Simulation summary

| formula | symmetry | theory | result |
|---|---|---|---|
| CsMgH3 | Pmmn | DFT (r2SCAN) | cell volume V (30 atoms) 519.6 Å³ |
| Hg₄ZnTe₅ | R-3m | DFT (r2SCAN) | conventional cell volume (hexagonal axes) 822.3 Å³; number of formula units Z 3 |
| Ti₂CO | P6₃/mmc | DFT (r2SCAN) | unit cell volume (Z = 2) 80.40 Å³; volume per atom 10.05 Å³ |
| Ba2Ag2Cd2S5 | C2/m | DFT (r2SCAN) | unit-cell volume (Z = 2) 542.4 Å³ |
| Mn₂P (dimanganese phosphide) | P-62m | SevenNet-0 (machine-learned potential) | unit-cell volume 104.5 Å³; number of formula units Z 3 |
| Hf2Pd | I4/mmm | DFT-PBE | unit cell volume (Z = 2) 117.1 Å³ |
| GeHf₂O₆ | C222 | DFT-PBE | unit-cell volume (18 atoms) 397.4 Å³ |
| KSc(SO₄)₂ | C2/m | PBE0 | volume of the conventional unit cell (Z = 2) 369.6 Å³ |